At the r²SCAN level, Ba3Ni4Ge4 (Immm, orthorhombic) shows an atomic volume of 22 Å³/atom.
According to r²SCAN, Mg3HfTi2N6 (C2/m, monoclinic) has a hole effective mass along the b axis of 0.41 m₀, an effective mass of holes in the a direction of 0.42 m₀ and an effective mass of holes along c* of 2.1 m₀.
At the r²SCAN level, the (10-11) surface plane of Ag8Ga7MoO16 (R-3m, rhombohedral) shows a surface formation energy of 1.1 J/m^2.
At the r2SCAN+rVV10 level, IrSbS4 (C2/m, monoclinic) (for T = 300 K) shows a frequency at 50% cumulative lattice thermal conductivity for 100 nm grains of 90 cm⁻¹ and a frequency at 90% cumulative lattice thermal conductivity for 100 nm grains of 153 cm⁻¹.
At the r2SCAN+rVV10 level, SrAlSi5O2N7 (P1, triclinic) shows a formation energy per atom of -1.8 eV per atom.
At the r2SCAN+rVV10 level, C13H17ClN4O4 (P21, monoclinic) shows an energy above the convex hull of 243 meV per atom, an energy of cohesion of 4.68 eV per atom and a mass density of 1.60 g/cc.
At the r²SCAN level, LaYMgZn (P4mm, tetragonal) shows an ωp of 2.74 eV, an rms Fermi velocity ⟨v_F²⟩^(1/2) of 2.95 ×10⁵ m/s, a resistivity–mean free path product (ρλ) of 22.2 ×10⁻¹⁶ Ω m², a minimum plasma frequency of 2.50 eV, a maximum plasma frequency of 3.17 eV and a resistivity–mean free path product along the best axis of 17.7 ×10⁻¹⁶ Ω m².
According to r²SCAN, ThCu2P2 (P-3m1, trigonal) (for T = 300 K) has a single-grain lattice thermal conductivity κl (a axis, 100 nm grain) of 7.2 W m⁻¹ K⁻¹, a lattice contribution to the thermal conductivity along b within one grain of size 100 nm of 7.2 W m⁻¹ K⁻¹ and an intragranular κ_lat along the c axis (grain size 100 nm) of 3.5 W m⁻¹ K⁻¹.
According to PBEsol, Rh3Sn4 (R-3m, rhombohedral) has an atomic volume of 20 Å³/atom.
According to r2SCAN+rVV10, TiGa3 (001) grown on WC (10-11) has an ideal work of separation of 4.42 J/m^2, a shortest nearest-neighbor distance across the interface of 2.19 Å and a contact potential of 0.181 eV.
According to HSE06, TaV3Se8 (P-6m2, hexagonal) has a calculated band-gap energy of 0.0 eV.
According to r2SCAN+rVV10 with HSE06 band edges, SrO2 (001) contacted by ScAs (100) (remark: this method failed a lab check: a barrier's change between two metals on one substrate) has an n-type Schottky barrier height of 2.91 eV and a p-type Schottky barrier height of 1.80 eV.
According to r2SCAN with HSE06 band edges, interstitial As in HfSiO4 (I41/amd) (in the growth that favours it most) (remark: further charges may be stable) has a ΔEf(q = +4) with the Fermi energy at the VBM of -3.28 eV, a ΔEf(q = +2) with the Fermi energy at the VBM of 1.66 eV, a ΔEf(q = +1) with the Fermi energy at the VBM of 4.79 eV and a ΔEf(q = 0) with the Fermi energy at the VBM of 8.88 eV.
At the r2SCAN+U shifted to the HSE06 gap level, Fe11O12 (P-1, triclinic) shows a calculated energy difference ΔE (absorption onset minus band gap) of 0.02 eV, a photon energy hν at the 10 per micron onset of direct absorption of 2.27 eV, a 589 nm absorption coefficient due to k-conserving transitions of 9.0 per μm and an ideal solar cell efficiency η (thickness L = 0.5 μm, direct absorption) of 25.1 %.
According to r2SCAN+rVV10, Sn (110) grown on TaSb2 (20-1) has an ideal work of separation of 1.23 J/m^2, a shortest nearest-neighbor distance across the interface of 2.86 Å and a contact potential of -0.363 eV.
According to r²SCAN, LaBiV2O8 (I-4m2) has an electron eff. mass (ab plane) of 2.8 m₀ and a c-axis electron effective mass of 1.1 m₀.
At the r2SCAN+rVV10 level, Zr3I2Br4 (P3m1, trigonal) shows an energy above the convex hull of 41 meV per atom, an energy of cohesion of 4.29 eV per atom, a mass density of 5.68 g/cc and a formation energy with SOC of -1.311 eV per atom.
At the r2SCAN+rVV10 level, MgAl2Te4 (R-3m, rhombohedral) shows an electron effective mass m* of 0.34 m₀.
At the r²SCAN level, SrZn2Ga3 (P6/mmm) shows a DOS at the Fermi level of 0.33 per eV per atom.
According to HSE06, K2CoI5 (I4mm, tetragonal) has a calculated band-gap energy of 0.0 eV.
According to r²SCAN, Ra2ScTaO6 (Fm-3m, cubic) has a per-atom electron population of the occupied Sc(3d) states of 1.2, a scandium 3d band centre (filled states only, valence band top at zero) of -2.32 eV, a per-atom electron population of the occupied Ta(5d) states of 2.4, a tantalum 5d band centre (filled states only, valence band top at zero) of -3.09 eV, a per-atom electron population of the occupied O(2p) states of 5.1 and an oxygen 2p band centre (filled states only, valence band top at zero) of -1.71 eV.
According to PET-MAD-S 1.6 (machine-learned potential), Ag2CuAlSe4 (I-4) has an atomic volume of 24 Å³/atom.
According to r2SCAN+rVV10, Tl4PbSe3 (P4/ncc) has a splitting of the top two valence bands of 0.57 eV.
According to r²SCAN, SrZn4Sn3 (P4/mmm) has a Vzz at the Sr nucleus of 0.36 ×10²¹ V/m², a quadrupole asymmetry parameter for strontium of 0.00, a Sr NQCC (absolute value) of 2.66 MHz, a position of the highest-frequency peak in the strontium NQR spectrum of 0.443 MHz, a Vzz at the Zn nucleus of -2.08 ×10²¹ V/m² and a quadrupole asymmetry parameter for zinc of 0.44.
At the r²SCAN level, CaSnPbTe3 (Imm2) (remark: without LO-TO splitting) shows a maximum zone-center phonon frequency (no LO-TO splitting) of 164 cm⁻¹.
At the r2SCAN+U+rVV10 level, AgFeBr4 (P-42c) shows an effective hole mass parallel to the ab plane of 3.3 m₀ and a c-axis hole effective mass of 4.0 m₀.
According to r²SCAN, Rh7Sb (Fm-3m, cubic) has a real part of the dielectric function at 633 nm of -24 and an imaginary part of the dielectric function at 633 nm of 32.
At the r²SCAN level, TaIrCu (Imm2, orthorhombic) shows a shear modulus of elasticity of 96.5 GPa, a Young's modulus of elasticity of 257 GPa, a Poisson's ratio (μ) of 0.33, a mass density of 16.6 g/cc, a modulus of hydrostatic compression of 254 GPa and a universal elastic anisotropy index of 1.3.
According to r²SCAN, FeNi14P (P4/mmm, tetragonal) has a DOS at the Fermi level of 1.13 per eV per atom.
At the r2SCAN+rVV10 with HSE06 band edges level, Sr3Sn2O7 (100)/AgBr (100) shows a barrier height for holes going from Sr3Sn2O7 to AgBr of -1.70 eV and a barrier height for electrons going from AgBr to Sr3Sn2O7 of 0.49 eV.
At the r2SCAN+U level, FrFeMo2O8 (P-3, trigonal) shows an energy above the convex hull of 0.0 meV per atom, a mass density of 4.36 g/cc and a formation energy with SOC of -1.983 eV per atom.
According to r2SCAN+rVV10, C6H6N4O2 (P-1, triclinic) has an average Bader charge of C of 0.91 e, an average Bader charge of H of 0.37 e, an average Bader charge of O of -1.25 e and an average Bader charge of N of -1.30 e.